Simulation summary

| formula | symmetry | method | volume of the conventional unit cell [Å³] | number of formula units Z |
|---|---|---|---|---|
| Sc2RuPt | P4/mmm, tetragonal | HSE | 67.29 | 1 |